First-principles data

According to r2SCAN+rVV10, δ-PbRbI3 has a phonon entropy S_ph(50 K) of 81.0 J/(mol K), a phonon entropy S_ph(100 K) of 155.5 J/(mol K), a phonon entropy S_ph(200 K) of 238.5 J/(mol K), a phonon entropy S_ph(298 K) of 287.5 J/(mol K), a phonon entropy S_ph(600 K) of 374.5 J/(mol K) and a phonon entropy S_ph(1000 K) of 438.0 J/(mol K). According to PBEsol, harmonic, at constant volume, PbPtTe in P213 (element: Te) has a PBEsol harmonic phonon heat capacity C_V at 298 K of 72.9 J/(mol K). According to PBEsol+DMFT, the Ta-W-Mo-Co compound TaW2Mo3Co7 in R3m, No. 160 has a Sommerfeld coefficient of 54.94 mJ/(mol K²). At the DFT (r2SCAN) level, scheelite-type BaWO4 in I41/a shows a C_V at 50 K of 35.4 J/(mol K), a C_V at 100 K of 67.2 J/(mol K), a C_V at 200 K of 99.0 J/(mol K), a C_V at 298 K of 115.8 J/(mol K), a C_V at 600 K of 137.4 J/(mol K) and a C_V at 1000 K of 144.6 J/(mol K). Experimentally, it has a heat capacity of 133.8 J/(mol K) (298 K). At the DFT (r2SCAN) level, the tantalum vanadium carbide TaV5C6 in C2/m, No. 12 shows a distance to the convex hull of 84 meV per atom, an atomisation energy per atom of 6.95 eV per atom, a N(E_F) of 0.42 per eV per atom, a γ_band of 11.8 mJ/(mol K²), a volumetric mass density of 7.52 g/cm3 and an E_form (SOC) of -0.536 eV per atom. At the r2SCAN+rVV10 level, the cesium palladium gold bromide Cs2PdAuBr6 in I4/mmm, No. 139 shows a distance to the convex hull of 10 meV per atom, an atomisation energy per atom of 2.94 eV per atom, a N(E_F) of 0.16 per eV per atom, a γ_band of 3.8 mJ/(mol K²), a volumetric mass density of 5.76 g/cm3 and an E_form (SOC) of -1.059 eV per atom. At the PBEsol+DMFT level, the Mo-Co-Rh compound Mo2Co5Rh in Amm2, No. 38 (+2% biaxial strain in the (010) plane) shows a Sommerfeld coefficient of 37.600 mJ/(mol K²). According to DFT (r2SCAN), the Zr-Cu-Zn compound ZrCu4Zn4 in I4/mmm, No. 139 has a distance to the convex hull of 120 meV per atom, an atomisation energy per atom of 3.09 eV per atom, a N(E_F) of 0.37 per eV per atom, a γ_band of 7.83 mJ/(mol K²) and a volumetric mass density of 8.04 g/cm3. According to r2SCAN+rVV10, amorphous La53Si30Ta17 oxide (remark: a learned potential made the glass) has a phonon contribution to the entropy at room temperature of 2.55 k_B per atom and a zero-point vibrational energy (ZPVE) of 71.5 meV per atom. According to DFT (r2SCAN), the Y-Mg-Ir compound Y3MgIr8 in R3m, No. 160 has a distance to the convex hull of 7 meV per atom, an atomisation energy per atom of 6.65 eV per atom, a N(E_F) of 0.80 per eV per atom, a γ_band of 22.7 mJ/(mol K²), a volumetric mass density of 14.45 g/cm3 and an E_form (SOC) of -0.741 eV per atom. According to DFT (r2SCAN), the Mg-Hf-Ir compound Mg2Hf2Ir3 in R-3m, No. 166 has a distance to the convex hull of 63 meV per atom, an atomisation energy per atom of 6.12 eV per atom, a N(E_F) of 0.50 per eV per atom, a γ_band of 8.33 mJ/(mol K²), a volumetric mass density of 12.77 g/cm3 and an E_form (SOC) of -0.750 eV per atom. At the r2SCAN, harmonic level, alpha-Gd shows an upper bound over lower bound of the lowest forbidden phonon frequency range (DFT-r2SCAN, 1 if there is none) of 1, a r2SCAN-calculated energy of zero-point motion of 14.7 meV per atom and a r²SCAN-calculated S_vib at 298 K of 50.2 J/(mol K). Measurements on it find a standard entropy of 16.24 cal/(mol K) (298.15 K).